Calculated properties

a film of Al(100) on Bi2O2Se(112), lattice match 4 was studied in r²SCAN+rVV10 (remark: this method failed a lab check: work of separation), where its work per unit area to separate the interface into two free surfaces equals 1.12 J/m2.

Within derived from AMSET without the carriers' screening of phonons (r²SCAN's bands fitted to HSE06's, with spin-orbit coupling), and from the phonons' Boltzmann equation (r²SCAN+rVV10), AlTe (P63/mmc) (temperature: 300) is found to have a peak p-type ZT at 600 K with the lattice thermal conductivity scaled from 300 K of 0.060.

FrNdCdSe3 (Cmcm, #63) was studied in r²SCAN+rVV10, where its electron density-of-states effective mass equals 0.27 mₑ, its electron effective density of states (Nc) at 300 K equals 3.5e+18 per cm³, its energy separation between the two lowest conduction bands equals 0.28 eV, its hole mass equals 0.99 mₑ, its valence band DOS mass equals 1.4 mₑ and its effective valence band density of states (300 K) equals 4.4e+19 per cm³.

tetragonal scheelite BiVO4 was studied in r²SCAN, where its elastic stiffness constant C11 equals 208 GPa, its elastic stiffness constant C12 equals 133 GPa, its elastic stiffness constant C13 equals 101 GPa, its elastic stiffness constant C33 equals 183 GPa, its elastic stiffness constant C44 equals 44.0 GPa and its elastic stiffness constant C66 equals 73.2 GPa.

Cs3Er(AsO4)2 (P-3m1, #164) was studied in r²SCAN, where its per-atom electron population of the occupied Cs(5p) states equals 5.9, its occupied Cs 5p band centre relative to the VBM equals -6.43 eV, its per-atom electron population of the occupied Er(5d) states equals 1.2, its occupied Er 5d band centre relative to the VBM equals -2.97 eV, its per-atom electron population of the occupied As(4s) states equals 0.5 and its occupied As 4s band centre relative to the VBM equals -7.84 eV.

Ca2Zr7O16 (R-3, #148) was studied in r²SCAN, where its highest longitudinal-optic (LO) polar mode frequency equals 746 cm^-1.

Within r²SCAN, SrTaIr2Al (I-4m2, #119) is found to have a reflectance trough wavelength of 510 nm and a reflectivity at the bottom of the spectral dip of 41 %.

Within r²SCAN, SrCuTeO5 (C2/c, #15) is found to have an abs(m_spin) on Cu (SOC) of 0.65 μB.

a film of Ni3B(011) on cubic C(100), lattice match 2 was studied in r²SCAN+rVV10 (remark: this method failed a lab check: work of separation), where its work per unit area to separate the interface into two free surfaces equals 3.70 J/m2.

LaTi6O12 (Cm, #8) was studied in r²SCAN+U, where its closest Ti–O contact distance equals 1.83 Å and its closest La–O contact distance equals 2.45 Å.

Within r²SCAN, Tl4TiO4 (P-1, #2) is found to have a density ρ of 7.18 g/cm³, an energy relative to the most stable decomposition products of 46 meV atom⁻¹ and an energy of cohesion of 4.27 eV per atom.

Within r²SCAN+rVV10, Ag3BrCl3 (P21/m, #11) is found to have a partial DOS of Ag 4d states at E_F per eV and Ag atom of 0.54, a partial DOS of Br 4p states at E_F per eV and Br atom of 0.96 and a partial DOS of Cl 3p states at E_F per eV and Cl atom of 0.45.

Within optB86b-vdW, Nb4Rh (R-3m, #166) is found to have a DOS within ~0.2 eV of E_F of 0.905 states/eV per atom.

Within r²SCAN, Sr3Au2Sn3 (Cmcm, #63) (remark: metallic, and in good metals electrons carry most of the heat) is found to have a bulk/shear modulus ratio of 1.69, a longitudinal acoustic velocity of 3.49 km/s, a speed of sound (transverse waves) of 2.01 km/s, a v_m of 2.23 km/s, a Θ_D of 218 K and a minimum lattice thermal conductivity of 0.45 W/m·K.

Nb3SiB (Cmcm, #63) was studied in r²SCAN, where its modulus of elasticity in shear equals 116 GPa, its Young's modulus equals 293 GPa, its Poisson's ratio equals 0.27, its density ρ equals 7.08 g/cm³, its bulk modulus (K) equals 207 GPa and its universal anisotropy equals 0.65.

Within r²SCAN+rVV10, KBaCuBr4 (P21/m) is found to have a closest Cu–Br contact distance of 2.40 Å, a closest Ba–Br contact distance of 3.18 Å and a closest K–Br contact distance of 3.29 Å.

Within r²SCAN, KGaSi3O8 feldspar (P-1, #2) is found to have a heat of formation of -2.8 eV per atom.

Within r²SCAN, Ta2NiAl (P4mm, #99) is found to have a color coordinate L* of 78, an a* (CIELAB colour) of -1, a b* value of 5 and a C* (CIELAB color) of 5.

CuFe2InSe4 (I-42m, #121) was studied in r²SCAN shifted to the HSE06 gap, where its static index of refraction (electronic only) equals 2.69, its ε_∞ equals 7.22, its real refractive index (589 nm) equals 3.12, its Δn (long-wavelength limit) equals 0.003, its optical birefringence at 589 nm equals 0.099 and its direct absorption onset at α = 1 μm⁻¹ equals 2.11 eV.

Al on Zr's site in La2Zr2O7 (C2/m) was studied in r²SCAN with HSE06 band edges (remark: further charges may be stable), where its double donor level (2+/+) above E_v equals 0.83 eV and its double donor level (2+/+) below E_c equals 4.81 eV.

Within r²SCAN, a substitutionally disordered alloy of Ru0.031Ba0.969O (Fm-3m, #225) is found to have a heat of formation of -2.7 eV per atom.

Within rev-vdW-DF2, 1T-CrTe2 is found to have a longitudinal sound velocity of 3.16 km/s, a transverse sound speed c_T of 1.71 km/s and a Θ_D of 190 K.

Within r²SCAN, the (110) surface of B20 CoSi (outermost layer Si, subsurface CoSi) is found to have an E_surf of 2.2 J/m2.

Within r²SCAN+U, Ac3Cu2RuO9 (C2/m) is found to have an avg. Bader vol. (Cu) of 8.2 Å3, an avg. Bader vol. (Ac) of 20.3 Å3, an avg. Bader vol. (Ru) of 9.4 Å3 and an avg. Bader vol. (O) of 11.8 Å3.

TaNb2Sn (Ama2, #40) was studied in r²SCAN, where its modulus of elasticity in shear equals 37.5 GPa, its Young's modulus equals 105 GPa, its Poisson's ratio equals 0.40, its density ρ equals 10.8 g/cm³, its bulk modulus (K) equals 178 GPa and its universal anisotropy equals 1.9.

Within PBEsol, A15 Ta3Au (Pm-3n) (-1% biaxial strain in the (001) plane) is found to have a lowest optical-branch frequency at the BZ center (negative for an imaginary mode) of 72.43 cm^-1.

TiSn2Se6 (C2/m, #12) was studied in r²SCAN+rVV10, where its B_0 equals 32 GPa.

Within SevenNet-0 (machine-learned potential), Ba3As6N8O6 (P-3) is found to have a B_0 of 57 GPa.

Cu2PuBr6 (P21/c) was studied in r²SCAN+rVV10, where its magnetization equals 0.18 T.

Within HSEsol, the (0001) surface of D024 TiPt3 (P63/mmc, #194) (11.2 Å slab) is found to have a calculated band-gap energy of 0.0 eV.

CuSnF6 (C2/c, #15) was studied in HSE06, where its largest sphere-integrated Cu moment magnitude equals 0.85 μB.

Se on Zn's site in MgZn2Se3 (Cc) (site 4a at 0.0 0.42 0.0, in the growth that favours it most) was studied in r²SCAN with HSE06 band edges, where its defect formation energy E^f for a mid-gap Fermi level equals 1.79 eV.